r2SCANh run on InP [Cmc21] finished: volume of the unit cell (8 atoms) = 204.6 Å³
SevenNet-0 (machine-learned potential) run on EuCo2As2 [I4/mmm] finished: volume of the unit cell (10 atoms) = 173.5 Å³, volume per atom = 17.35 Å³
LDA run on WMoIrPt [Pmmm] finished: volume of the unit cell = 57.88 Å³, number of formula units Z = 1, volume per atom = 14.47 Å³
r²SCAN run on Ca2NiWO6 [P21/c] finished: volume of the unit cell (Z = 2) = 228.2 Å³
r²SCAN run on Sr2Pd2Ag [P4/mbm] finished: volume of the unit cell (Z = 2) = 247.0 Å³
PET-OMAD-S (machine-learned potential) run on Mg3Hg3Se5Te [P3m1] finished: volume of the unit cell (Z = 1) = 341.5 Å³
SOGGA run on Na2Hf2O5 [C2/m] finished: volume of the unit cell = 292.5 Å³, number of atoms in the cell = 18
r2SCAN+U run on MnFeI2F2 [I4122] finished: volume of the unit cell (Z = 4) = 547.7 Å³
PBEsol run on In3AlN2As2 [Pmm2] finished: volume of the unit cell = 156.4 Å³, number of atoms in the cell = 8
MACE-MPA-0 (machine-learned potential) run on Fe4Co3Pd [P4/mmm] finished: volume of the unit cell = 98.34 Å³, number of formula units Z = 1, volume per atom = 12.29 Å³
PET-OMat-S (machine-learned potential) run on Au7Cu [Fm-3m] finished: volume of the unit cell (Z = 4) = 553.2 Å³, volume per atom = 17.29 Å³
r²SCAN run on MgZn5O6 [P31m] finished: volume of the unit cell (12 atoms) = 141.7 Å³, volume per atom = 11.81 Å³